Task: estimate the PET-OMAD-S (machine-learned potential) result for wurtzite magnesium telluride [P6_3mc].
Answer: unit cell volume 133.4 Å³ and number of formula units Z 2

Q: What does r²SCAN give for Pd3AsS5 [P212121]?
A: The volume of the unit cell is 667.4 Å³ and the number of atoms in the cell is 36.

Q: What does r²SCAN give for monoclinic TiNbAl4 [Pm]?
A: The unit-cell volume (Z = 1) is 94.95 Å³.

Q: What does r²SCAN give for CuNiGa4S8 [P-4]?
A: The cell volume V (Z = 1) is 282.8 Å³.

Task: estimate the r²SCAN result for germanium-III.
Answer: unit-cell volume 251.2 Å³ and number of atoms in the cell 12

Q: What does r²SCAN give for Rb3FeO3 [C2/m]?
A: The volume of the conventional unit cell is 560.6 Å³ and the number of formula units Z is 4.

Q: What does SevenNet-l3i5 (machine-learned potential) give for tetragonal CdLaScO4 [I4mm]?
A: The volume of the conventional unit cell is 212.5 Å³, the number of atoms in the cell is 14 and the volume per atom is 15.18 Å³.

Q: What does r²SCAN give for Li2Mg3Au2Cd [P-4m2]?
A: The conventional cell volume (8 atoms) is 139.8 Å³ and the volume per atom is 17.48 Å³.

Q: What does mBEEF give for trigonal TaSiGe [P3_112]?
A: The conventional cell volume (Z = 3) is 133.4 Å³ and the volume per atom is 14.83 Å³.

Q: What does SevenNet-l3i5 (machine-learned potential) give for CrMnCo4Al2 [P4/mmm]?
A: The unit cell volume is 92.70 Å³, the number of formula units Z is 1 and the volume per atom is 11.59 Å³.

Task: estimate the PBE result for tetragonal cesium tetrachlorogallate (CsGaCl4) [P-42_1c].
Answer: volume of the unit cell (Z = 2) 465.1 Å³ and volume per atom 38.76 Å³

Task: estimate the PBE result for tetragonal Y5Ni2Sb [I4/mcm].
Answer: unit cell volume 783.4 Å³ and number of atoms in the cell 32

Q: What does PBE+D3(BJ) give for trigonal Sb2AlAs3 [P3m1] (remark: doubtful: it relaxed to a cell whose proportions differ from the given one's by over 8%)?
A: The unit-cell volume is 175.3 Å³ and the number of atoms in the cell is 6.

Task: estimate the LAK result for L12 ScGa3 [Pm-3m].
Answer: cell volume (Z = 1) 70.75 Å³

Task: estimate the r²SCAN result for MoCrC [Pna21].
Answer: volume of the unit cell 138.0 Å³ and number of formula units Z 4

Q: What does SCAN give for Nd10OSe14 [I41/acd]?
A: The unit cell volume (200 atoms) is 5114 Å³.

Task: estimate the MACE-MPA-0 (a learned potential that was trained on PBE), at its own relaxed structure and not DFT's result for AlB2-type magnesium diboride.
Answer: unit cell volume 28.38 Å³ and number of atoms in the cell 3

Task: estimate the r²SCAN result for Zr3Co2PdAl3 [P-62m].
Answer: cell volume 146.6 Å³ and number of atoms in the cell 9

Q: What does PBEsol give for tetragonal ZrNbN2 [P4/mmm]?
A: The unit cell volume (Z = 1) is 44.25 Å³.

Q: What does r2SCAN+U give for rhombohedral La2MnPdO6 [R-3]?
A: The cell volume V (hexagonal axes) is 375.9 Å³, the number of formula units Z is 3 and the volume per atom is 12.53 Å³.

Q: What does HSE06 give for orthorhombic Ag2Zr(SeO3)2F2 [Cmce]?
A: The cell volume (104 atoms) is 1517 Å³ and the volume per atom is 14.59 Å³.

Task: estimate the vdW-DF-cx result for AuCaBi [F-43m].
Answer: unit cell volume 329.4 Å³ and number of atoms in the cell 12

Task: estimate the PBE result for α-cristobalite silica.
Answer: volume of the unit cell (Z = 4) 165.9 Å³

Q: What does MS-PBEl give for hexagonal Nb2BP [P6_3/mmc]?
A: The cell volume V is 112.7 Å³, the number of formula units Z is 2 and the volume per atom is 14.08 Å³.